rutile-type iridium oxide by vdW-DF2 => spin moment of Ir 0.00 μB